Simulation summary

Mn2AsTe (space group P-6m2); r²SCAN; elastic tensor component C11: 94.2 GPa; elastic tensor component C12: 51.4 GPa; elastic tensor component C13: 48.5 GPa; elastic tensor component C33: 95.0 GPa; elastic tensor component C44: 21.9 GPa
Zr4AlAs (space group P4/mcc); r²SCAN; elastic tensor component C11: 190 GPa; elastic tensor component C12: 69.7 GPa; elastic tensor component C13: 81.3 GPa; elastic tensor component C33: 213 GPa; elastic tensor component C44: 101 GPa; elastic tensor component C66: 71.0 GPa
Pb2YSbO6 (space group C2/c); r²SCAN; elastic tensor component C44: 71.4 GPa; elastic tensor component C55: 65.8 GPa; elastic tensor component C66: 57.7 GPa; elastic tensor component C15: -8.9 GPa; elastic tensor component C25: 18.7 GPa; elastic tensor component C35: 5.7 GPa
YSc2Cu3 (space group P4/mmm); r²SCAN; elastic tensor component C11: 136 GPa; elastic tensor component C12: 64.2 GPa; elastic tensor component C13: 63.3 GPa; elastic tensor component C33: 139 GPa; elastic tensor component C44: 41.6 GPa; elastic tensor component C66: 47.9 GPa
Ca3Hf2ZrN6 (space group C2/m); r²SCAN; elastic tensor component C46: 3.1 GPa
Ba2SrZn2Ge2 (space group R-3m); r2SCAN+rVV10; elastic tensor component C11: 85.9 GPa; elastic tensor component C12: 14.4 GPa; elastic tensor component C13: 9.3 GPa; elastic tensor component C33: 49.1 GPa; elastic tensor component C44: 2.0 GPa; elastic tensor component C14: 1.5 GPa
Ca2LaS3 (space group P-3m1); r²SCAN; elastic tensor component C11: 120 GPa; elastic tensor component C12: 34.8 GPa; elastic tensor component C13: 46.7 GPa; elastic tensor component C33: 112 GPa; elastic tensor component C44: 55.1 GPa; elastic tensor component C14: 16.1 GPa
K2U3O8(TeO3)2 (space group P-1); r²SCAN; elastic tensor component C45: 2.9 GPa; elastic tensor component C46: 7.4 GPa; elastic tensor component C56: 3.4 GPa
ordered SnSe0.25S0.75 (space group Pm); r2SCAN+rVV10; elastic tensor component C44: 24.4 GPa; elastic tensor component C55: 23.8 GPa; elastic tensor component C66: 37.1 GPa; elastic tensor component C15: 0.7 GPa; elastic tensor component C25: 0.3 GPa; elastic tensor component C35: 0.6 GPa
FeCo2NiN (space group P4/mmm); r²SCAN; elastic tensor component C11: 435 GPa; elastic tensor component C12: 111 GPa; elastic tensor component C13: 112 GPa; elastic tensor component C33: 396 GPa; elastic tensor component C44: 78.5 GPa; elastic tensor component C66: 88.1 GPa
LaCu2O4 (space group C2/c); r²SCAN; elastic tensor component C46: -5.7 GPa
Sr3TiV2O9 (space group C2); r2SCAN+U; elastic tensor component C44: 114 GPa; elastic tensor component C55: 109 GPa; elastic tensor component C66: 112 GPa; elastic tensor component C15: 6.6 GPa; elastic tensor component C25: 4.2 GPa; elastic tensor component C35: 8.0 GPa
CuP2O6 (space group C2/c); r²SCAN; elastic tensor component C44: 60.7 GPa; elastic tensor component C55: 27.0 GPa; elastic tensor component C66: 28.5 GPa; elastic tensor component C15: -2.8 GPa; elastic tensor component C25: -8.0 GPa; elastic tensor component C35: -15.9 GPa
RbCe(SO4)2·H2O (space group P21/c); r2SCAN+U; elastic tensor component C44: 20.0 GPa; elastic tensor component C55: 23.5 GPa; elastic tensor component C66: 17.8 GPa; elastic tensor component C15: 4.3 GPa; elastic tensor component C25: 7.7 GPa; elastic tensor component C35: 7.8 GPa
Pd6ScO8 (space group Fm-3m); r²SCAN; elastic tensor component C11: 203 GPa; elastic tensor component C12: 143 GPa; elastic tensor component C44: 34.4 GPa
MnFe(PO4)2 (space group Pmn21); r2SCAN+U; elastic tensor component C11: 164 GPa; elastic tensor component C12: -8.8 GPa; elastic tensor component C13: -2.6 GPa; elastic tensor component C22: 149 GPa; elastic tensor component C23: 35.7 GPa; elastic tensor component C33: 116 GPa